DFT results

Al5C3N in P63/mmc / PBEsol, with the gap widened to HSE06's / optical dielectric constant ε_∞ with the gap opened to match HSE06: 6.4 / static dielectric constant ε_0 with a scissor correction to the HSE06 gap: 17.2